Simulation summary

crystal  space group  functional  remark  result
KLi2BO3  Pnma, no. 62  r2SCAN  -  cell volume 325.4 Å³; number of formula units Z 4
TlCuO  I-4, no. 82  r²SCAN+rVV10  -  cell volume (24 atoms) 435.6 Å³
Ca2MnN2  C2/m  PBEsol  -  cell volume (20 atoms) 298.5 Å³
V2O2IBr  Pmm2  r²SCAN+U+rVV10  -  cell volume 116.0 Å³; number of formula units Z 1
Al (aluminum)  Fm-3m, no. 225  PBEsol  -  cell volume (4 atoms) 64.64 Å³
W3GaC2  P63/mmc  HISS  -  cell volume (12 atoms) 145.6 Å³
Cs2LiIrO6  Fm-3m  MACE-MPA-0+D3(BJ) (machine-learned potential)  -  cell volume (Z = 4) 630.4 Å³
PdInO2  P63/mmc, no. 194  AM05  -  cell volume (Z = 2) 111.5 Å³; volume per atom 13.94 Å³
Fe6ZnGe  P4/mmm, no. 123  HSE06  doubtful: it relaxed to a cell whose proportions differ from the given one's by over 8%  cell volume (8 atoms) 103.3 Å³
Au2MnSn  Fm-3m  PBE  -  cell volume 303.8 Å³; number of atoms in the cell 16; volume per atom 18.99 Å³
BaLaPd2  Pmn21  r2SCAN  -  cell volume (8 atoms) 225.0 Å³
Ni4H3  I-42m, no. 121  r2SCAN  -  cell volume (14 atoms) 102.6 Å³